[DFT (PBEsol)] Ni3AgCuGa3 [Pmm2]: unit-cell volume (8 atoms) = 102.7 Å³
[GFN1-xTB (tight binding)] Al5P4Sb [R3m]: unit-cell volume (hexagonal axes, 30 atoms) = 661.1 Å³
[r²SCAN+rVV10] NaAg2TaS4 [I-42m]: unit-cell volume (Z = 2) = 386.4 Å³, volume per atom = 24.15 Å³
[r2SCAN meta-GGA] alpha-strontium metatantalate: unit-cell volume = 474.5 Å³, number of formula units Z = 4
[PET-MAD-S 1.6+D3(BJ) (machine-learned potential)] Zn7S4Se3 [R3m]: unit-cell volume (hexagonal axes) = 864.6 Å³, number of formula units Z = 3, volume per atom = 20.58 Å³
[r²SCAN+rVV10] K2Ba2Te3 [I213]: unit-cell volume (Z = 4) = 1110 Å³, volume per atom = 39.64 Å³
[r²SCAN+rVV10] C22H18Br2N2O8 [C2/m]: unit-cell volume (Z = 2) = 1054 Å³
[r2SCAN meta-GGA] LaRuSn3 [Pm-3n]: unit-cell volume (Z = 8) = 947.6 Å³
[DFT (PBE)] Ni2InSb [P21]: unit-cell volume = 137.5 Å³, number of formula units Z = 2
[HSE06 hybrid DFT] Sr2CdZnO2Se2 [P3m1]: unit-cell volume = 176.0 Å³, number of formula units Z = 1, volume per atom = 22.00 Å³
[r2SCAN meta-GGA] Fe2PtNi [R-3m]: unit-cell volume (hexagonal axes) = 153.6 Å³, number of atoms in the cell = 12, volume per atom = 12.80 Å³
[DFT (PBEsol)] CuNiGe4 [R-3m]: unit-cell volume (hexagonal axes, Z = 3) = 286.6 Å³
[MS0] NiAu2In [P4/mmm]: unit-cell volume = 63.78 Å³, number of formula units Z = 1
[DFT (PBEsol)] Hg4ZnSSe4 [R3m]: unit-cell volume (hexagonal axes, 30 atoms) = 803.8 Å³
[r2SCAN meta-GGA] Y3Ir7Si4 [C2/m]: unit-cell volume (28 atoms) = 454.2 Å³
[r2SCAN meta-GGA] Mn2ZnN [Cmcm]: unit-cell volume = 187.8 Å³, number of formula units Z = 4